First-principles data

crystal & method & energy above the quartz form [kJ/mol per T] \\
\hline
SiO$_2$ (framework type CHA) at T = 290 K and p = 2 bar & PBE-D3(BJ) & 14.2 \\
AlPO$_4$ molecular sieve with the ATO structure at 3.5 bar and 312 K & PBE-D3(BJ) & 8.06 \\